Computed values

triclinic ZnAl₂Te₂Se₂ in No. 1 by r2SCAN+rVV10 and r2SCAN (remark: signs depend on the cell's orientation) → piezoelectric strain coefficient (d11) -0.5 pC/N, piezoelectric strain coefficient (d12) 0.1 pC/N, piezoelectric strain coefficient (d13) -0.2 pC/N, piezoelectric strain coefficient (d14) 2.0 pC/N, piezoelectric strain coefficient (d15) -0.5 pC/N, piezoelectric strain coefficient (d16) 0.1 pC/N
rhombohedral CaNi₃(CO₃)₄ in No. 155 by r2SCAN+U and HSE06 (remark: signs depend on the cell's orientation) → piezoelectric strain coefficient (d11) 5.2 pC/N, piezoelectric strain coefficient (d14) -10.3 pC/N
hexagonal samarium copper tin sulfide (Sm₃CuSnS₇) in No. 173 by r2SCAN (remark: signs depend on the cell's orientation) → piezoelectric strain coefficient (d14) 1.5 pC/N, piezoelectric strain coefficient (d15) 4.9 pC/N, piezoelectric strain coefficient (d31) 14.7 pC/N, piezoelectric strain coefficient (d33) -41.2 pC/N
orthorhombic ordered CdTe₀.₂₅Se₀.₇₅ in No. 25 by r2SCAN+rVV10 and r2SCAN (remark: signs depend on the cell's orientation) → piezoelectric strain coefficient (d15) 8.6 pC/N, piezoelectric strain coefficient (d24) -8.7 pC/N, piezoelectric strain coefficient (d31) 4.2 pC/N, piezoelectric strain coefficient (d32) -4.1 pC/N, piezoelectric strain coefficient (d33) -0.2 pC/N
orthorhombic ordered Hg₀.₂₅Zn₀.₇₅Se in No. 31 by r2SCAN+rVV10 and r2SCAN (remark: signs depend on the cell's orientation) → piezoelectric strain coefficient (d15) -5.8 pC/N, piezoelectric strain coefficient (d24) -5.8 pC/N, piezoelectric strain coefficient (d31) -1.8 pC/N, piezoelectric strain coefficient (d32) -1.8 pC/N, piezoelectric strain coefficient (d33) 2.6 pC/N
α-lead(II) orthovanadate by r2SCAN (remark: signs depend on the cell's orientation) → piezoelectric strain coefficient (d14) 15.8 pC/N, piezoelectric strain coefficient (d16) -38.1 pC/N, piezoelectric strain coefficient (d21) -10.4 pC/N, piezoelectric strain coefficient (d22) -31.2 pC/N, piezoelectric strain coefficient (d23) 3.4 pC/N, piezoelectric strain coefficient (d25) -8.5 pC/N
brownmillerite-type Ca₂Cr₂O₅ by r2SCAN+U and HSE06 (remark: signs depend on the cell's orientation) → piezoelectric strain coefficient (d15) -5.5 pC/N, piezoelectric strain coefficient (d24) -0.6 pC/N, piezoelectric strain coefficient (d31) -2.6 pC/N, piezoelectric strain coefficient (d32) -0.8 pC/N, piezoelectric strain coefficient (d33) 2.3 pC/N
half-Heusler TbNiSb by r2SCAN (remark: signs depend on the cell's orientation) → piezoelectric strain coefficient (d14) 7.2 pC/N